First-principles data

| crystal | symmetry | case | functional | remark | result |
|---|---|---|---|---|---|
| K4P3 | Cmcm | - | r2SCAN+rVV10 | - | E_f -0.53 eV/atom |
| Y2FeNiGe4 | Amm2 | - | MACE-MPA-0 (machine-learned potential) | - | frequency of the lowest Γ-point optical mode (negative values denote imaginary frequencies) 29.37 cm^-1 |
| BaLa2ZnS5 | I4/mcm | - | r²SCAN | - | EFG V_zz (Ba) -3.74 ×10²¹ V/m²; EFG asymmetry parameter η at the Ba site 0.00; Ba NQCC (absolute value) 21.4 MHz; highest ν_NQR(Ba) 10.7 MHz; EFG V_zz (La) -4.42 ×10²¹ V/m²; EFG asymmetry parameter η at the La site 0.30 |
| Y2FeRuSi2 | P-4m2 | - | r2SCAN + SOC | - | Ru orbital moment for magnetization along the b axis 0.003 μB; m_L(Ru) with spins along the a direction 0.003 μB |
| Mn5Fe(PO4)6 | P1 | - | r2SCAN+U | - | number of 3d electrons per manganese atom in filled states 4.9; occupied Mn 3d band centre relative to the VBM -3.62 eV; number of 3d electrons per iron atom in filled states 5.6; occupied Fe 3d band centre relative to the VBM -6.38 eV; number of 3p electrons per phosphorus atom in filled states 1.0; occupied P 3p band centre relative to the VBM -5.96 eV |
| melt-quenched amorphous Te0.69Sb0.31 | - | - | r2SCAN+rVV10 | a learned potential made the glass | density (d) 5.862 g/cc; Young's modulus of elasticity 20.551 GPa; average coordination number 2.627; mean bond length 2.901 angstrom; formation energy 0.025 eV/atom |
| FeCo4Ga | P3m1 | - | a learned potential, Reuss's bound at 300 K, on a structure that the potential relaxed and DFT didn't | - | Reuss bulk modulus at 300 K from a machine-learning interatomic potential 176.8 GPa |
| Hf4ZnGa10Al | P4mm | - | r²SCAN | - | atomic volume 16.6 Å³/atom |
| Sr2Al2Se5 | Pbca | - | r²SCAN | - | theoretical lowest direct bandgap 3.09 eV |
| Mg30CdZnO32 | P4/mmm | at 300 K | r²SCAN | - | cubic-to-harmonic force ratio in percent at classical thermal displacements 12; percentage contribution of four-phonon processes to the scattering of heat-carrying phonons 4 |
| delafossite silver indium oxide | - | neutral vacancy on the oxygen sublattice | r²SCAN | - | total magnetic moment difference (cell with one vacancy minus perfect cell) 0.00 μB |
| YZn2Sn2 | Cmcm | - | r²SCAN | - | orbital-resolved DOS at E_F for Y 4d (eV⁻¹ per Y atom) 0.40; orbital-resolved DOS at E_F for Zn 3d (eV⁻¹ per Zn atom) 0.005; orbital-resolved DOS at E_F for Sn 5s (eV⁻¹ per Sn atom) 0.036; orbital-resolved DOS at E_F for Sn 5p (eV⁻¹ per Sn atom) 0.25 |